Simulation summary

According to r2SCAN with spin–orbit coupling, p-type carriers in lutetium carbodiimide (Lu₂(CN₂)₃) [R3̄c, no. 167] has a thermoelectric power (TEP) at 300 K with doping of 1e+18 per cubic centimetre of 724 μV K⁻¹, a thermoelectric power (TEP) at 300 K with doping of 1e+19 per cubic centimetre of 526 μV K⁻¹, a thermoelectric power (TEP) at 300 K with doping of 1e+20 per cubic centimetre of 329 μV K⁻¹ and a thermoelectric power (TEP) at 300 K with doping of 1e+21 per cubic centimetre of 145 μV K⁻¹.
At the HSE06 hybrid DFT level, LiTl2TbCl6 [P21/c] (remark: 4f levels left out) shows a calculated E_gap of 5.16 eV.
According to G0W0 from r2SCAN, CuZr₂S₄ [Fd3̄m, no. 227] has a G0W0 electron lifetime at 2 eV of 1.9 fs, an electron IMFP at 2 eV (G0W0) of 0.5 nm, an electron IMFP at 5 eV (G0W0) of 0.8 nm, a hot-hole lifetime at 2 eV (G0W0) of 11.6 fs and a hot-hole inelastic mean free path λh at 2 eV from one-shot GW of 1.7 nm.
According to r2SCAN meta-GGA, Y₂RhGe₃ [Pmm2, no. 25] has an unscreened Drude plasma energy of 3.59 eV, a minimum unscreened plasma energy over polarizations of 2.89 eV, a lowest plasmon energy of 15.43 eV, an αs (opaque sample) of 45 %, a luminous transmittance T_lum for a 10 nm thin film of 26 % and a hyperbolic bandwidth of 0.00 eV.
At the r2SCAN meta-GGA level, MgNiCuZn [F4̄3m, no. 216] shows an elastic constant C11 of 130 GPa, an elastic constant C12 of 109 GPa and an elastic constant C44 of 87.0 GPa.
According to r2SCAN meta-GGA, Ta₄GeB(210) surface [P4/mcc, no. 124] has a surface energy of 3.05 J m-2.
At the r2SCAN+rVV10 level, C₇H₁₁Cl₄N₂Sb [C2/c, no. 15] shows an energy above the convex hull of 148 meV per atom, an E_coh of 4.24 eV per atom, a crystal density of 2.10 g cm⁻³ and a formation enthalpy with spin-orbit coupling of -0.345 eV per atom.
At the r2SCAN meta-GGA level, Zr2CrRh [P4/mmm] shows a total magnetic moment per atom of 0.00 μB per atom.